First-principles data

According to r²SCAN+rVV10, Rb2BrCl5 (R-3m) has a total magnetic moment of 0.00 μB/formula unit.
According to HISS, the Ta-Nb-Mo-Co compound TaNb2MoCo8 (P3m1) (remark: doubtful: the cell isn't fully relaxed; another spin order may be lower) has a total magnetic moment of 19.19 μB/formula unit.
According to PBEsol, LiGeB6 (Cmce) has a total magnetic moment of 0.00 μB/formula unit.
At the PBEsol level, MnNi2 (I41/amd) shows a total magnetic moment of 4.22 μB/formula unit.
According to MVS, rock-salt NpS (remark: another spin order may be lower) has a total magnetic moment of 3.51 μB/formula unit.
According to r²SCAN, the yttrium hafnium niobium oxide YHfNbO6 (P2/c) has a total magnetic moment of 0.00 μB/formula unit.
According to r²SCAN, CdGa2SiP4 (I-42m) has a total magnetic moment of 0.00 μB/formula unit.
According to r²SCANh, Ti15Sn8GeO48 (C2) has a total magnetic moment of 0.00 μB/formula unit.
At the r²SCAN level, the rubidium tungsten sulfide Rb2WS4 (P21/m) shows a total magnetic moment of 0.00 μB/formula unit.
At the HSE06 level, TiVO4 (Pc) shows a total magnetic moment of 1.00 μB/formula unit.
At the PBEsol level, the tantalum tungsten molybdenum nitride Ta3W12MoN24 (P-31m) shows a total magnetic moment of 0.00 μB/formula unit.
According to r²SCAN, the Mn-Fe compound Mn2Fe7 (P-3m1) has a total magnetic moment of 26.2 μB/formula unit.
At the HSEsol level, SrCu2SiTe4 (I-42m) shows a total magnetic moment of 0.00 μB/formula unit.
According to r²SCAN, Y3AlSe6 (Cmc21) has a total magnetic moment of 0.00 μB/formula unit.
At the r²SCAN+U level, NaLaCo2O5 (P212121) shows a total magnetic moment of 0.00 μB/formula unit.
At the PBE level, the zirconium iron carbide ZrFeC4 (I4/mmm) (remark: another spin order may be lower) shows a total magnetic moment of 0.59 μB/formula unit.